Calculations on Mg$_7$SBr$_{12}$ (R$\bar{3}$) with r²SCAN+rVV10 yield a hole mass (in the ab plane) of 4.8 m_e and a hole mass (along c) of 7.3 m_e.
Calculations on electrons in Sr6Si2NF (Fm-3m) with r²SCAN + SOC (remark: The undoped crystal's own electrons and holes change the coefficient by 10 μV/K or more up to 10¹⁹ per cm³ at 600 K and up to 10¹⁹ at 900 K, and the second set's often at heavier doping and lower temperature too. Those values, of which some even have their sign reversed, hang on the gap, and on giving electrons and holes the same relaxation time. r2SCAN usually makes a gap too narrow. HSE06 gives these bands a gap of 0.38 eV) yield a highest power factor over relaxation time (300 K) of 3.9 ×10¹⁰ W/(m K² s), a highest power factor over relaxation time (600 K) of 11 ×10¹⁰ W/(m K² s) and a highest power factor over relaxation time (900 K) of 22 ×10¹⁰ W/(m K² s).
Calculations on Pa$_3$Ru$_2$RhSn$_3$ (P$\bar{6}$2m) with r²SCAN yield a spin polarisation of the current, negative for the minority spin of 1 %, a lowest plasma frequency of any direction of 1.43 eV, a highest plasma frequency of any direction of 2.56 eV, a resistivity times mean free path of 32.5 10⁻¹⁶ Ω m², a resistivity times mean free path, along the best axis of 17.3 10⁻¹⁶ Ω m² and a resistivity times mean free path, along the worst axis of 57.8 10⁻¹⁶ Ω m².
Calculations on Rb2NaCrCl6 (Fm-3m) with HSE yield a calculated least direct gap of 3.91 eV, a density of 2.85 g/cm³ and an energy above competing phases of 3 meV/atom.
With r²SCAN, we obtain for Sr$_2$Zn$_2$O$_2$TeS (P3m1) a shear modulus of 29.6 GPa, a Young's modulus of 76.0 GPa, a Poisson ratio of 0.29, a density of 4.85 g/cm³, a hydrostatic bulk modulus of 58.3 GPa and a universal anisotropy index of 0.12.
Calculations on TlFe(SO$_4$)$_2$ (R$\bar{3}$) with r²SCAN+U yield an electron mass (in the ab plane) of 9.6 m_e.
Calculations on LaNiRhGaP (P4/nmm) with r²SCAN yield a unscreened plasma energy of free electrons of 3.76 eV, a least unscreened plasma energy over polarisations of 3.21 eV, a lowest plasmon of 14.99 eV, a plasmonic quality −ε1/ε2 at 633 nm of 0.08, a sunlight absorbed by an opaque piece of 45 % and a daylight through a 10 nm film of 32 %.
Calculations on a (010) slab of BaCoP$_2$O$_7$ (P$\bar{1}$) (outermost layer CoO$_2$, subsurface O) with r²SCAN+U yield an outer atoms move out from slab middle (O) of -0.09 Å and an outer atoms move out from slab middle (Co) of -0.39 Å.